| crystal | space group | functional | remark | calculated smallest direct gap [eV] |
|---|---|---|---|---|
| Cs2NaNdBr6 | Fm-3m | hybrid DFT (HSE06) | 4f levels left out | 5.30 |
| CdZn$_2$Te$_3$ | Cc, #9 | hybrid DFT (HSE06) | - | 2.01 |